Formula	Symmetry	Method	Result
K2CaCeTe4	P2/m	r2SCAN+rVV10	E_form -1.53 eV per atom
In6SnBi4	P-6m2, #187	r2SCAN+rVV10	theoretical density 8.46 g/cm3